NbLa2RbO6 (#12) by r²SCAN => phonon entropy Sph(50 K) 21 J/(mol K), phonon entropy Sph(100 K) 71 J/(mol K), phonon entropy Sph(200 K) 166 J/(mol K), phonon entropy Sph(298 K) 242 J/(mol K), phonon entropy Sph(600 K) 397 J/(mol K), phonon entropy Sph(1000 K) 520 J/(mol K)
MnAg2F6 (#147) by r²SCAN+U => phonon entropy Sph(50 K) 42.3 J/(mol K), phonon entropy Sph(100 K) 101.7 J/(mol K), phonon entropy Sph(200 K) 197.1 J/(mol K), phonon entropy Sph(298 K) 269.1 J/(mol K), phonon entropy Sph(600 K) 412.2 J/(mol K), phonon entropy Sph(1000 K) 523.8 J/(mol K)
BaSnP2O8 (#147) by r²SCAN => phonon entropy Sph(50 K) 20 J/(mol K), phonon entropy Sph(100 K) 66 J/(mol K), phonon entropy Sph(200 K) 152 J/(mol K), phonon entropy Sph(298 K) 224 J/(mol K), phonon entropy Sph(600 K) 386 J/(mol K), phonon entropy Sph(1000 K) 526 J/(mol K)
Sr2ZnAs2 (Ibam) by r²SCAN+rVV10 => phonon entropy Sph(50 K) 25.0 J/(mol K), phonon entropy Sph(100 K) 76.0 J/(mol K), phonon entropy Sph(200 K) 149.5 J/(mol K), phonon entropy Sph(298 K) 197.0 J/(mol K), phonon entropy Sph(600 K) 282.5 J/(mol K), phonon entropy Sph(1000 K) 346.0 J/(mol K)
scandium triiodide (ScI3) (#148) by r²SCAN+rVV10 => phonon entropy Sph(50 K) 39.6 J/(mol K), phonon entropy Sph(100 K) 86.8 J/(mol K), phonon entropy Sph(200 K) 147.2 J/(mol K), phonon entropy Sph(298 K) 185.2 J/(mol K), phonon entropy Sph(600 K) 254.0 J/(mol K), phonon entropy Sph(1000 K) 304.8 J/(mol K); vs measured: standard entropy 197.5 J/(mol K) (FeCl3 type, 298 K)
Zr5AgSb3 (P63/mcm) by r²SCAN => phonon entropy Sph(50 K) 32.4 J/(mol K), phonon entropy Sph(100 K) 113.4 J/(mol K), phonon entropy Sph(200 K) 241.2 J/(mol K), phonon entropy Sph(298 K) 325.8 J/(mol K), phonon entropy Sph(600 K) 478.8 J/(mol K), phonon entropy Sph(1000 K) 593.1 J/(mol K)
Ag2Cr2SnS6 (C2/m) by r²SCAN => phonon entropy Sph(50 K) 51 J/(mol K), phonon entropy Sph(100 K) 118 J/(mol K), phonon entropy Sph(200 K) 243 J/(mol K), phonon entropy Sph(298 K) 336 J/(mol K), phonon entropy Sph(600 K) 517 J/(mol K), phonon entropy Sph(1000 K) 654 J/(mol K)
Ba2SiS4 (Pnma) by r²SCAN+rVV10 => phonon entropy Sph(50 K) 37.1 J/(mol K), phonon entropy Sph(100 K) 93.8 J/(mol K), phonon entropy Sph(200 K) 179.2 J/(mol K), phonon entropy Sph(298 K) 238.7 J/(mol K), phonon entropy Sph(600 K) 353.5 J/(mol K), phonon entropy Sph(1000 K) 441.0 J/(mol K)